[rev-vdW-DF2] Cl4GaHg (C2/m, monoclinic): volumetric mass density = 3.79 g cm⁻³, energy relative to competing phases = 27 meV atom⁻¹
[DFT-PBEsol] AgLiMn2O5 (C2/m, monoclinic): volumetric mass density = 4.84 g cm⁻³
[r2SCAN+rVV10] Br5Cs3Pb (C2/c, monoclinic): volumetric mass density = 4.47 g cm⁻³, energy relative to competing phases = 8 meV atom⁻¹, cohesive energy = 3.15 eV per atom
[DFT (r2SCAN)] BaCdTl (P-62m, hexagonal): volumetric mass density = 7.62 g cm⁻³, energy relative to competing phases = 87 meV atom⁻¹, cohesive energy = 2.10 eV per atom, DOS at the Fermi level = 0.65 per eV per atom
[DFT (r2SCAN)] PaHfN2 (R-3m): volumetric mass density = 13.80 g cm⁻³, energy relative to competing phases = -3 meV atom⁻¹, cohesive energy = 7.43 eV per atom, DOS at the Fermi level = 0.52 per eV per atom
[DFT (r2SCAN)] Co5PdPtV (Amm2, orthorhombic): volumetric mass density = 11.00 g cm⁻³, energy relative to competing phases = 65 meV atom⁻¹, cohesive energy = 4.88 eV per atom, DOS at the Fermi level = 0.49 per eV per atom
[DFT (r2SCAN)] CoIr4Os2Re (P4/nmm, tetragonal): volumetric mass density = 20.90 g cm⁻³, cohesive energy = 7.12 eV per atom, DOS at the Fermi level = 0.82 per eV per atom
[DFT-PBE] Pd6RhSc (Fm-3m, cubic): volumetric mass density = 10.55 g cm⁻³, energy relative to competing phases = 13 meV atom⁻¹, cohesive energy = 4.43 eV per atom, DOS at the Fermi level = 1.22 per eV per atom